First-principles data

Q: What does r2SCAN with HSE06 band edges give for Eu on InAlP2(110) (remark: this method failed a lab check: a barrier's change between two contacts on one III–V crystal; this method failed a lab check: a barrier's change between two nitrides or other such compounds on Si or Ge)?
A: The electron barrier is 0.74 eV and the hole barrier is 1.49 eV.

Q: What does r2SCAN+rVV10 give for Cs3Ca2NpS6 in C2/m?
A: The electrons per atom (filled shells, Cs 5p) is 6.0, the band centre from the valence band top (filled shells, Cs 5p) is -8.31 eV, the electrons per atom (filled shells, Np 6d) is 2.6, the electrons per atom (filled shells, Np 5f) is 3.9, the band centre from the valence band top (filled shells, Np 5f) is -0.96 eV and the electrons per atom (filled shells, S 3p) is 5.0.

Task: estimate the HSE06 hybrid DFT result for Ag₃B₇O₁₃Cl in F4̄3c.
Answer: net moment 0.00 μB per atom

Q: What does r2SCAN with HSE06 band edges give for a vanadium-site vacancy in V₂O₃(SeO₄)₂ in C2/c (in equilibrium with the host's decomposition products)?
A: The formation energy with Fermi level at valence band top (charge +2) is 0.60 eV, the formation energy with Fermi level at valence band top (charge 0) is 2.93 eV, the formation energy with Fermi level at valence band top (charge -2) is 7.05 eV and the formation energy with Fermi level at valence band top (charge -3) is 11.65 eV.